{"compound": "hexagonal MnWP2", "space_group": "P6_3/mmc, #194", "method": "PBEsol+DMFT", "electronic specific heat coefficient [mJ/(mol K²)]": 43.20}
{"compound": "tetragonal Mg3ZrPd12", "space_group": "P4/mmm, #123", "method": "r²SCAN", "hull distance [meV atom⁻¹]": 12, "E_coh per atom [eV/atom]": 4.32, "total density of states (TDOS) at E_F [per eV per atom]": 0.81, "bare Sommerfeld coefficient [mJ/(mol K²)]": 30.6, "mass density [g/cc]": 9.70}
{"compound": "orthorhombic CoPdNi", "space_group": "Imm2, #44", "method": "PBEsol+DMFT", "electronic specific heat coefficient [mJ/(mol K²)]": 98.19}
{"compound": "orthorhombic Ti3Co4Al", "space_group": "Fmmm, #69", "method": "PBEsol+DMFT", "electronic specific heat coefficient [mJ/(mol K²)]": 35.952}
{"compound": "tetragonal Zn5Al4", "space_group": "I4/mmm, #139", "method": "r²SCAN", "hull distance [meV atom⁻¹]": 40, "E_coh per atom [eV/atom]": 2.37, "total density of states (TDOS) at E_F [per eV per atom]": 0.28, "bare Sommerfeld coefficient [mJ/(mol K²)]": 6.03, "mass density [g/cc]": 5.29}
{"compound": "Y2CoRuZn", "space_group": "Imm2", "method": "r²SCAN", "hull distance [meV atom⁻¹]": 42, "E_coh per atom [eV/atom]": 4.43, "total density of states (TDOS) at E_F [per eV per atom]": 0.66, "bare Sommerfeld coefficient [mJ/(mol K²)]": 7.80, "mass density [g/cc]": 6.93}
{"compound": "Pb2UTeO8", "space_group": "P21/c", "method": "r²SCAN", "lattice vibrational entropy at 50 K [J/(mol K)]": 38, "lattice vibrational entropy at 100 K [J/(mol K)]": 101, "lattice vibrational entropy at 200 K [J/(mol K)]": 212, "lattice vibrational entropy at 298 K [J/(mol K)]": 301, "lattice vibrational entropy at 600 K [J/(mol K)]": 485, "lattice vibrational entropy at 1000 K [J/(mol K)]": 631}
{"compound": "monoclinic Co2Cu5Ni5", "space_group": "C2/m, #12", "method": "PBEsol+DMFT", "electronic specific heat coefficient [mJ/(mol K²)]": 200.6}
{"compound": "Ti2(SO4)3", "space_group": "P-1", "method": "r2SCAN+U", "lattice vibrational entropy at 50 K [J/(mol K)]": 24, "lattice vibrational entropy at 100 K [J/(mol K)]": 80, "lattice vibrational entropy at 200 K [J/(mol K)]": 192, "lattice vibrational entropy at 298 K [J/(mol K)]": 287, "lattice vibrational entropy at 600 K [J/(mol K)]": 508, "lattice vibrational entropy at 1000 K [J/(mol K)]": 702}
{"compound": "a-Ge22Te46Se32", "method": "r2SCAN+rVV10", "remark": "a learned potential made the glass", "phonon contribution to the entropy at 300 K [k_B per atom]": 5.44, "vibrational zero-point energy [meV atom⁻¹]": 22.9}
{"compound": "hexagonal La2Pd2SiP", "space_group": "P-6m2, #187", "method": "r²SCAN", "hull distance [meV atom⁻¹]": 35, "E_coh per atom [eV/atom]": 5.23, "total density of states (TDOS) at E_F [per eV per atom]": 0.38, "bare Sommerfeld coefficient [mJ/(mol K²)]": 5.40, "mass density [g/cc]": 6.96}
{"compound": "orthorhombic CoNiZn2", "space_group": "Cmmm, #65", "method": "r²SCAN", "hull distance [meV atom⁻¹]": 76, "E_coh per atom [eV/atom]": 3.17, "total density of states (TDOS) at E_F [per eV per atom]": 0.31, "bare Sommerfeld coefficient [mJ/(mol K²)]": 2.96, "mass density [g/cc]": 8.77}
{"compound": "orthorhombic Pd3Co2", "space_group": "Cmmm, #65", "method": "PBEsol+DMFT", "electronic specific heat coefficient [mJ/(mol K²)]": 173.40}
{"compound": "tetragonal Ba2ZrSe2S2", "space_group": "I4/mmm, #139", "method": "r2SCAN+rVV10", "lattice vibrational entropy at 50 K [J/(mol K)]": 47.6, "lattice vibrational entropy at 100 K [J/(mol K)]": 119.0, "lattice vibrational entropy at 200 K [J/(mol K)]": 218.4, "lattice vibrational entropy at 298 K [J/(mol K)]": 282.8, "lattice vibrational entropy at 600 K [J/(mol K)]": 401.8, "lattice vibrational entropy at 1000 K [J/(mol K)]": 490.0}
{"compound": "Ca5Y", "space_group": "P2/m", "method": "r²SCAN", "hull distance [meV atom⁻¹]": 66, "E_coh per atom [eV/atom]": 2.36, "total density of states (TDOS) at E_F [per eV per atom]": 0.86, "bare Sommerfeld coefficient [mJ/(mol K²)]": 12.18, "mass density [g/cc]": 1.94}
{"compound": "Co3CuInSb", "space_group": "P3m1", "method": "PBEsol+DMFT", "electronic specific heat coefficient [mJ/(mol K²)]": 29.670}